crystal & symmetry & theory & unscreened intraband plasma energy [eV] & smallest principal Drude plasma energy ħω_p [eV] & lowest plasmon excitation energy [eV] & solar energy absorption of an opaque layer [%] & fraction of daylight transmitted by a 10-nm-thick film [%] & width of the hyperbolic frequency range [eV] \\
\hline
Y8CN3S3 & R-3m & r²SCAN & 3.34 & 2.80 & 13.04 & 61 & 62 & 0.00 \\